Computed values

* zirconium titanium carbide (ZrTi2C2) (R-3m): r2SCAN (remark: elastically unstable) elastic stiffness constant C11 375 GPa, elastic stiffness constant C12 76.5 GPa, elastic stiffness constant C13 54.9 GPa, elastic stiffness constant C33 279 GPa, elastic stiffness constant C44 3.4 GPa, elastic stiffness constant C14 -27.9 GPa
* C14H14N2S3 (P-1): r2SCAN+rVV10 elastic stiffness constant C44 4.7 GPa, elastic stiffness constant C55 3.9 GPa, elastic stiffness constant C66 5.8 GPa, elastic stiffness constant C14 2.9 GPa, elastic stiffness constant C15 0.9 GPa, elastic stiffness constant C16 -1.6 GPa
* HoBi2O4Br (P4/mmm): r2SCAN elastic stiffness constant C11 177 GPa, elastic stiffness constant C12 94.5 GPa, elastic stiffness constant C13 33.1 GPa, elastic stiffness constant C33 85.0 GPa, elastic stiffness constant C44 27.7 GPa, elastic stiffness constant C66 90.5 GPa
* nickel tin selenide (Ni6SnSe2) (I4mm): r2SCAN elastic stiffness constant C11 193 GPa, elastic stiffness constant C12 91.0 GPa, elastic stiffness constant C13 98.6 GPa, elastic stiffness constant C33 205 GPa, elastic stiffness constant C44 57.5 GPa, elastic stiffness constant C66 59.6 GPa
* intermetallic Ca3Mg3Zn8 (Immm): r2SCAN elastic stiffness constant C11 113 GPa, elastic stiffness constant C12 43.3 GPa, elastic stiffness constant C13 10.7 GPa, elastic stiffness constant C22 66.6 GPa, elastic stiffness constant C23 35.0 GPa, elastic stiffness constant C33 108 GPa
* samarium aluminum germanide (Sm2AlGe6) (C2/m): r2SCAN elastic stiffness constant C11 125 GPa, elastic stiffness constant C12 75.8 GPa, elastic stiffness constant C13 44.2 GPa, elastic stiffness constant C22 127 GPa, elastic stiffness constant C23 39.4 GPa, elastic stiffness constant C33 160 GPa
* cesium beryllium chloride (CsBeCl3) (C2/m): r2SCAN+rVV10 elastic stiffness constant C46 2.5 GPa
* Ge2 Si2 Ti5 (Cmce): r2SCAN (remark: elastically unstable) elastic stiffness constant C11 270 GPa, elastic stiffness constant C12 75.4 GPa, elastic stiffness constant C13 78.7 GPa, elastic stiffness constant C22 268 GPa, elastic stiffness constant C23 64.1 GPa, elastic stiffness constant C33 265 GPa
* rubidium platinum telluride (Rb2PtTe2) (Immm): r2SCAN+rVV10 elastic stiffness constant C44 14.6 GPa, elastic stiffness constant C55 1.5 GPa, elastic stiffness constant C66 20.0 GPa
* intermetallic La2GaSn (Amm2): r2SCAN elastic stiffness constant C44 28.2 GPa, elastic stiffness constant C55 26.3 GPa, elastic stiffness constant C66 60.8 GPa
* C3H6Br2Cu2N6 (P21/m): r2SCAN+rVV10 (remark: elastically unstable) elastic stiffness constant C46 -3.0 GPa
* cerium nickel boride (Ce2Ni5B4) (C2/m): r2SCAN elastic stiffness constant C46 -9.8 GPa
* gold indium telluride (AuIn5Te8) (C2): r2SCAN+rVV10 and r2SCAN elastic stiffness constant C11 54.7 GPa, elastic stiffness constant C12 24.1 GPa, elastic stiffness constant C13 11.2 GPa, elastic stiffness constant C22 41.6 GPa, elastic stiffness constant C23 23.8 GPa, elastic stiffness constant C33 54.6 GPa
* intermetallic Ti3Ni4Bi4 (I-42m): r2SCAN elastic stiffness constant C11 183 GPa, elastic stiffness constant C12 74.9 GPa, elastic stiffness constant C13 72.9 GPa, elastic stiffness constant C33 177 GPa, elastic stiffness constant C44 54.6 GPa, elastic stiffness constant C66 58.1 GPa
* Ge4 Mg1 O12 V2 (P1): r2SCAN+U elastic stiffness constant C24 17.3 GPa, elastic stiffness constant C25 -12.8 GPa, elastic stiffness constant C26 21.0 GPa, elastic stiffness constant C34 9.1 GPa, elastic stiffness constant C35 24.7 GPa, elastic stiffness constant C36 -18.3 GPa
* RbBSe3 (P21/c): r2SCAN+rVV10 elastic stiffness constant C46 -0.1 GPa
* silver gold tin telluride (Ag2AuSnTe4) (I-42m): r2SCAN+rVV10 elastic stiffness constant C11 57.7 GPa, elastic stiffness constant C12 46.0 GPa, elastic stiffness constant C13 47.0 GPa, elastic stiffness constant C33 59.7 GPa, elastic stiffness constant C44 16.2 GPa, elastic stiffness constant C66 14.5 GPa
* MgGa3 (I4/mmm): r2SCAN elastic stiffness constant C11 80.4 GPa, elastic stiffness constant C12 44.0 GPa, elastic stiffness constant C13 46.4 GPa, elastic stiffness constant C33 87.0 GPa, elastic stiffness constant C44 13.6 GPa, elastic stiffness constant C66 20.1 GPa
* La3CoZn (C2/m): r2SCAN elastic stiffness constant C46 9.5 GPa
* intermetallic BaSr2Zn4 (Immm): r2SCAN elastic stiffness constant C11 33.0 GPa, elastic stiffness constant C12 21.8 GPa, elastic stiffness constant C13 22.9 GPa, elastic stiffness constant C22 45.9 GPa, elastic stiffness constant C23 25.3 GPa, elastic stiffness constant C33 33.1 GPa
* cesium lanthanum silver sulfide (CsLa2AgS4) (Cmcm): r2SCAN+rVV10 elastic stiffness constant C11 93.0 GPa, elastic stiffness constant C12 35.0 GPa, elastic stiffness constant C13 27.6 GPa, elastic stiffness constant C22 69.7 GPa, elastic stiffness constant C23 37.8 GPa, elastic stiffness constant C33 80.5 GPa
* TiPt12Sn3 (P4/mmm): r2SCAN elastic stiffness constant C11 303 GPa, elastic stiffness constant C12 195 GPa, elastic stiffness constant C13 189 GPa, elastic stiffness constant C33 298 GPa, elastic stiffness constant C44 79.6 GPa, elastic stiffness constant C66 94.2 GPa
* intermetallic HfNb2Au6 (R-3m): r2SCAN elastic stiffness constant C11 294 GPa, elastic stiffness constant C12 161 GPa, elastic stiffness constant C13 92.3 GPa, elastic stiffness constant C33 316 GPa, elastic stiffness constant C44 37.3 GPa, elastic stiffness constant C14 -0.6 GPa
* intermetallic CrMnRu4 (Amm2): r2SCAN elastic stiffness constant C44 124 GPa, elastic stiffness constant C55 100 GPa, elastic stiffness constant C66 127 GPa